DFT results

Q: What does r2SCAN give for NiAs2 on ZnO(0001)?
A: The interfacial energy per unit area (γ_int) is 1.49 J/m².

Task: estimate the r2SCAN result for the gallium/CdZnTe2(001) interface.
Answer: interfacial energy per unit area (γ_int) 0.40 J/m²

Q: What does r2SCAN give for the aluminum/zinc telluride (001) interface?
A: The interfacial energy per unit area (γ_int) is 0.86 J/m².

Task: estimate the r2SCAN result for the copper–tungsten interface.
Answer: specific interface energy σ_int 1.34 J/m² and separation work per unit interface area 3.78 J/m²

Task: estimate the r2SCAN result for the PtGa2/β-Ga2O3(100) interface.
Answer: interfacial energy per unit area (γ_int) 1.07 J/m²

Task: estimate the r2SCAN result for the rhenium monosilicide/silicon(110) interface.
Answer: interfacial energy per unit area (γ_int) 1.27 J/m²

Q: What does r2SCAN give for the copper dialuminide/CdZnTe2(001) interface?
A: The interfacial energy per unit area (γ_int) is 0.74 J/m².

Task: estimate the r2SCAN result for Pd2As on BeTe(110).
Answer: interfacial energy per unit area (γ_int) 0.88 J/m²

Task: estimate the r2SCAN result for Y5Ge3 on AlAs(001).
Answer: interfacial energy per unit area (γ_int) -0.15 J/m²

Q: What does r2SCAN give for V3Pt on AlAs(001)?
A: The interfacial energy per unit area (γ_int) is 1.13 J/m².

Task: estimate the r2SCAN result for the LaCu2/β-Ga2O3(-201) interface.
Answer: interfacial energy per unit area (γ_int) -3.72 J/m²

Task: estimate the r2SCAN result for the palladium hydride/β-Ga2O3(010) interface.
Answer: interfacial energy per unit area (γ_int) 1.52 J/m²

Task: estimate the r2SCAN result for the HfPd3/zinc oxide (0001) interface.
Answer: interfacial energy per unit area (γ_int) 0.33 J/m²

Q: What does r2SCAN give for the palladium monogermanide/gallium nitride (10-10) interface?
A: The interfacial energy per unit area (γ_int) is 1.70 J/m².

Task: estimate the r2SCAN result for LaC2 on c-BN(110).
Answer: interfacial energy per unit area (γ_int) 2.55 J/m²

Q: What does r2SCAN give for NbZn3 on AlGaN2(0001)?
A: The interfacial energy per unit area (γ_int) is 1.14 J/m².

Q: What does r2SCAN give for the ScRu/Ga2AsP(110) interface?
A: The interfacial energy per unit area (γ_int) is -0.52 J/m².

Task: estimate the r2SCAN result for the cadmium/N-terminated diamond(100) interface.
Answer: interfacial energy per unit area (γ_int) 3.72 J/m²